{"formula": "Cu3RhLa4", "sg": "No. 25", "xc": "PET-MAD-S 1.6 (machine-learned potential)", "cell volume V [Å³]": 193.0, "number of atoms in the cell": 8}
{"formula": "AgBC4N4 (silver tetracyanoborate)", "sg": "No. 215", "xc": "HSE06", "cell volume (10 atoms) [Å³]": 193.4}
{"formula": "pyrite-type platinum dibismuthide", "sg": "No. 205", "xc": "PET-OMat-S (machine-learned potential)", "unit-cell volume [Å³]": 319.7, "number of atoms in the cell": 12}
{"formula": "In3Sc3YN7", "sg": "No. 160", "xc": "PET-OMAD-S (machine-learned potential)", "unit cell volume (hexagonal axes, 42 atoms) [Å³]": 511.8}
{"formula": "CdNaRbO2", "sg": "No. 15", "xc": "r2SCAN", "unit cell volume (Z = 4) [Å³]": 359.2}
{"formula": "beta-titanium", "xc": "rSCAN", "volume of the conventional unit cell (2 atoms) [Å³]": 34.19, "volume per atom [Å³]": 17.10}
{"formula": "RuMg", "sg": "No. 123", "xc": "r2SCAN", "unit-cell volume (Z = 1) [Å³]": 31.40}
{"formula": "Ru3V5", "sg": "No. 65", "xc": "PBEsol", "unit cell volume [Å³]": 207.9, "number of atoms in the cell": 16, "volume per atom [Å³]": 12.99}
{"formula": "NbN (niobium nitride)", "sg": "No. 225", "xc": "PBEsol", "unit cell volume [Å³]": 84.43, "number of atoms in the cell": 8}
{"formula": "ZnHgMg2O4", "sg": "No. 99", "xc": "PBEsol", "cell volume V [Å³]": 90.01, "number of formula units Z": 1}
{"formula": "WOI4", "sg": "No. 87", "xc": "r2SCAN+rVV10", "conventional cell volume (12 atoms) [Å³]": 370.4, "volume per atom [Å³]": 30.86}
{"formula": "MnSb (manganese antimonide)", "sg": "No. 194", "xc": "PET-OMat-S (machine-learned potential)", "unit cell volume [Å³]": 80.55, "number of formula units Z": 2, "volume per atom [Å³]": 20.14}
{"formula": "Ag2MgSiTe4", "sg": "I-4", "xc": "PET-OMat-S (machine-learned potential)", "conventional cell volume (Z = 2) [Å³]": 511.8, "volume per atom [Å³]": 31.99}
{"formula": "SnCdAgCuS4", "sg": "No. 82", "xc": "PBEsol", "volume of the unit cell (16 atoms) [Å³]": 354.4}
{"formula": "In3AsSSe2", "sg": "No. 31", "xc": "r2SCAN", "unit cell volume (14 atoms) [Å³]": 409.9}
{"formula": "AlGa6P3As4", "sg": "No. 44", "xc": "PBEsol", "unit cell volume (Z = 2) [Å³]": 604.3}